Computed values

crystal & space group & system & theory & remark & result \\
\hline
KNaZnCdBiSb & #8 & - & PET-OMat-S (machine-learned potential) & - & energy of mixing ΔE_mix (reference states: KNaCd2BiSb and KNaZn2BiSb, both in space group P3m1) 19.20 meV per atom \\
wurtzite BeO & P63mc & O vacancy, in the growth that favours it most & r2SCAN with HSE06 band edges & further charges may be stable & E_form (EF at midgap) 2.03 eV \\
ScNi2B2 & #15 & - & DFT-r2SCAN & - & e-ph coupling constant 0.856; 300 K electron mean free path 1.915 nm \\
silicon(111)–PdIn interface & - & - & r2SCAN with HSE06 band edges & this method failed its lab check & n-type Schottky barrier 0.68 eV; p-type Schottky barrier 0.44 eV \\
CeNBr & P4/nmm & - & r2SCAN+rVV10 & - & pressure coefficient of the band gap dE_g/dP 8.0 meV/GPa; computed ∂Eg/∂(ln V) -0.19 eV; bulk modulus B 23.4 GPa \\
Fe4Co4GaAl4Si3 & P-43m & spin-orbit: if heavy & phonons alone in r2SCAN, at 300 K & - & resistivity due to electron-phonon scattering at room temperature 2.66 μΩ·cm; electronic mean free path ℓ at room temperature from r²SCAN, with any spin–orbit coupling correction included 94.7 nm \\
Ag4OF2 & #139 & - & DFT-r2SCAN & - & DOS(EF) 0.097 per eV per atom \\
TaAs & #109 & - & DFT-r2SCAN & - & bulk modulus K 188 GPa \\
Ta3ReS6Se2 & #8 & P-for-Se substitution, 1 in 4 & r2SCAN+D3(BJ)-ATM & - & N(E) within ~0.4 eV of EF 0.316 states/eV per atom \\
LiNbRhIn & #216 & - & DFT-HSE06 & - & volume per atom 15.5 Å³ per atom \\
Ta3I7(001) on a SrZnF4(112) substrate & - & - & r2SCAN+rVV10 with HSE06 band edges & - & barrier height for holes going from Ta3I7 to SrZnF4 4.07 eV; barrier height for electrons going from SrZnF4 to Ta3I7 -2.35 eV \\
Hg3BrF & Imm2 & - & r2SCAN + spin-orbit coupling & - & r2SCAN band gap with spin-orbit coupling 1.07 eV \\
In3Al3NP5 & #156 & +1.5% uniaxial strain along [1-100] & rMS-RPBEl & - & total energy per atom referenced to zero strain 1.431 meV per atom; uniaxial normal stress (compression negative) 1.575 GPa \\
C24H20AsI & #82 & - & r2SCAN+rVV10 & - & energy separation between the two highest valence bands 0.00 eV \\
ScHfGaGe3 & #38 & - & DFT-r2SCAN & - & L* 78; CIELAB a* 2; b* coordinate in CIELAB colour space -1; C* value in CIELAB color space 2 \\
BaPt2S4 & #11 & - & GW (G0W0 from r2SCAN) & - & computed min. direct gap 2.27 eV; quasi-particle pole strength at the valence band top 0.75; quasi-particle pole strength at the conduction band bottom 0.77; bandgap calculated with spin–orbit coupling (SOC) 2.16 eV; computed smallest same-k valence-to-conduction gap with SOC 2.22 eV \\